Simulation summary

Ca4MnF10 [R-3m] by r2SCAN+U → mean Ca on-site force constant 145 N/m, mean Mn on-site force constant 108 N/m, mean F on-site force constant 91 N/m
Ag3Sn on ZnO(10-10) by r2SCAN → interface energy 1.21 J/m2
GdVO3 [P-1] by r2SCAN+U → number of 2p electrons per oxygen atom in filled states 4.9, centre of gravity of the occupied O 2p states with respect to the top of the valence band -4.05 eV
pyrite-type RuSe2, r²SCAN-relaxed geometry by HSE06 with spin-orbit coupling → calculated direct gap E_g^dir 1.34 eV
ordered Mg0.5Hg0.5Se0.5S0.5 [R3m] by r2SCAN → average electronic dielectric constant 6.60, average static dielectric constant 12.3, average polar phonon energy 23 meV, mean energy of the phonon modes ⟨E_ph⟩ 21 meV
a-Si0.85La0.15O1.925 by a learned potential → ρ_mass 2.801 g/cm3, atomic density (N) 65.380 atoms/nm³, average cation coordination 4.356
MgNiSb [Pnma] by r2SCAN → reflectance dip wavelength 650 nm, minimum reflectance of the dip 37 %
RbMnW2O8 [C2/m] by r2SCAN+U → number of 4p electrons per rubidium atom in filled states 6.0, centre of gravity of the occupied Rb 4p states with respect to the top of the valence band -8.67 eV, number of 3d electrons per manganese atom in filled states 4.8, centre of gravity of the occupied Mn 3d states with respect to the top of the valence band -3.48 eV, number of 5d electrons per tungsten atom in filled states 3.1, centre of gravity of the occupied W 5d states with respect to the top of the valence band -4.05 eV
6H-ZnSe, electrons in the conduction band by r2SCAN+SOC → Seebeck coefficient (1e+18 cm⁻³ doping, 600 K) -321 uV/K, Seebeck coefficient (1e+19 cm⁻³ doping, 600 K) -145 uV/K, Seebeck coefficient (1e+20 cm⁻³ doping, 600 K) -40 uV/K
YZrGa [P4/nmm] by r2SCAN → reflectance dip wavelength 440 nm, minimum reflectance of the dip 45 %
Ba2CuMgMn2F14 [P-1] by r2SCAN+U → principal component of the electric field gradient at the magnesium site -0.86 ×10²¹ V/m², EFG asymmetry parameter η at the Mg site 0.82, absolute value of eQV_zz/h at the magnesium nucleus 4.15 MHz, highest zero-field quadrupole resonance frequency of the Mg nuclei 1.13 MHz
CaAuGa2 [Cmcm] by r2SCAN → plasma frequency ω_p 4.97 eV, rms band velocity at the Fermi level 8.31 ×10⁵ m/s, λ × ρ_0 17.3 ×10⁻¹⁶ Ω m², minimum plasma energy ħω_p 4.62 eV, ω_p,max 5.33 eV, ρ × λ (best axis) 14.3 ×10⁻¹⁶ Ω m²
Si7C [Amm2], biaxially strained by -3% in the (010) plane by MS0 → near-Fermi-level density of states (DOS, window half-width ≈ 0.2 eV) 0.088 states/eV per atom
a-O0.6364La0.1818Hf0.1818, In replacing Hf, site average by HSE06 (remark: this method missed its lab check; a learned potential made the glass) → ε_vert(0→-1) − E_VBM 2.40 eV, E_c − E_vert(0→-1) 2.95 eV, ε_vert(-2→-1) − E_VBM 2.60 eV, E_c − E_vert(-2→-1) 2.76 eV, ε_vert(-2→-3) − E_VBM 4.95 eV, E_c − E_vert(-2→-3) 0.41 eV
Fm-3m AgCl(100) on C2/c Li3TaO4(001) by r2SCAN+rVV10 with HSE06 band edges → valence band offset ΔE_v (positive if lower in Li3TaO4) 1.54 eV, conduction band offset ΔE_c (positive if lower in Li3TaO4) -2.26 eV
NiRuZnAl [F-43m] by r2SCAN → formation energy per atom -0.43 eV per atom
Cu5Au6Al [P2/m] by r2SCAN → absorptive part of the interband relative permittivity at 3 eV 7.7, absorptive part of the interband relative permittivity at 5 eV 5.0
olivine-type Ca2SiSe4 by HSE06 → calculated direct gap E_g^dir 3.46 eV
Cu3Ag2Au3 [Immm] by r2SCAN → ⟨V_Bader⟩(Cu) 11.5 Å³, ⟨V_Bader⟩(Ag) 15.8 Å³, ⟨V_Bader⟩(Au) 18.6 Å³
Zr2Ti2BiAs [I4mm] by r2SCAN → N_4d(E_F) of Zr in states/(eV·Zr atom) 0.56, N_3d(E_F) of Ti in states/(eV·Ti atom) 1.00, N_6s(E_F) of Bi in states/(eV·Bi atom) 0.004, N_6p(E_F) of Bi in states/(eV·Bi atom) 0.052, N_4s(E_F) of As in states/(eV·As atom) 0.007, N_4p(E_F) of As in states/(eV·As atom) 0.055
skutterudite Co2Ge3S3, F replacing S, frac. coords [0.02, 0.84, 0.83], Wyckoff symbol 18f by r2SCAN with HSE06 band edges (remark: further charges may be stable) → number of singly occupied orbitals in the +1 charge state 0.00, number of singly occupied orbitals in the 0 charge state 1
TlSbTe2 [R-3m] by r2SCAN+rVV10 → ΔE_hull 0.0 meV atom⁻¹, cohesive energy per atom 2.78 eV per atom, mass per unit volume 7.25 g/cm3, formation energy E_f calculated with spin–orbit coupling (SOC) -0.209 eV per atom; vs experimental value: density = 7.26 g/cm³
Ta2Ga3 [C2/m] by r2SCAN → principal component of the electric field gradient at the tantalum site -22.8 ×10²¹ V/m², EFG asymmetry parameter η at the Ta site 0.20, absolute value of eQV_zz/h at the tantalum nucleus 1750 MHz, highest zero-field quadrupole resonance frequency of the Ta nuclei 374 MHz
Cs2TlSb [P2_1/m] by r2SCAN+rVV10 shifted to the HSE06 gap → calculated absorption onset energy minus bandgap 0.06 eV, direct optical absorption onset E_onset at 10 μm⁻¹ 1.58 eV, α_dir(589 nm) 24 per μm, ideal solar cell efficiency η (thickness L = 0.5 μm, direct absorption) 25.0 %